DFT results

BaCaCuGe3 in Fmmm
functional: DFT-r2SCAN
mean atoms-in-molecules (AIM) basin volume for Ba: 26.4 Å^3
mean atoms-in-molecules (AIM) basin volume for Ca: 15.9 Å^3
mean atoms-in-molecules (AIM) basin volume for Cu: 19.9 Å^3
mean atoms-in-molecules (AIM) basin volume for Ge: 27.8 Å^3

RhPdIn2 in P4/mmm, #123
functional: DFT-r2SCAN
mean atoms-in-molecules (AIM) basin volume for Rh: 18.3 Å^3
mean atoms-in-molecules (AIM) basin volume for Pd: 18.3 Å^3
mean atoms-in-molecules (AIM) basin volume for In: 15.6 Å^3

Cs3HClF in P21/m, #11
functional: r2SCAN+rVV10
mean atoms-in-molecules (AIM) basin volume for Cs: 38.6 Å^3
mean atoms-in-molecules (AIM) basin volume for H: 20.0 Å^3
mean atoms-in-molecules (AIM) basin volume for Cl: 40.0 Å^3
mean atoms-in-molecules (AIM) basin volume for F: 17.5 Å^3

BaVSe3 in P21/m, #11
functional: r2SCAN+rVV10
mean atoms-in-molecules (AIM) basin volume for Ba: 27.9 Å^3
mean atoms-in-molecules (AIM) basin volume for V: 10.5 Å^3
mean atoms-in-molecules (AIM) basin volume for Se: 32.6 Å^3